* amorphous Ta0.7B0.3O2.2 on GaN: r²SCAN with hybrid band edges (remark: a learned potential made the glass) hole injection barrier 1.46 eV
* AgGa/ZrO₂: r²SCAN with HSE06 band edges (remark: a learned potential made the glass; doubtful) p-type Schottky barrier height 3.936 eV
* CaF₂ gate dielectric on Si (111): r²SCAN with HSE06 band edges (remark: doubtful; this method failed its lab check) hole injection barrier 6.94 eV
* V3Pt on amorphous Al2O3: r²SCAN with HSE06 band edges (remark: a learned potential made the glass; doubtful) p-type Schottky barrier height 4.043 eV
* Zr₀.₇Si₀.₃O₁.₇₁N₀.₁₉ gate dielectric on GaN: r²SCAN with hybrid band edges (remark: a learned potential made the glass) hole injection barrier 0.631 eV
* Au3Be on amorphous ZrO2: r²SCAN with HSE06 band edges (remark: a learned potential made the glass; doubtful) p-type Schottky barrier height 3.775 eV
* Ti₀.₆Si₀.₄O₁.₇₁N₀.₁₉ gate dielectric on 4H-SiC: r²SCAN with hybrid band edges (remark: a learned potential made the glass) hole injection barrier 1.961 eV
* Os3Pd on amorphous ZrO2: r²SCAN with HSE06 band edges (remark: a learned potential made the glass; doubtful) p-type Schottky barrier height 3.397 eV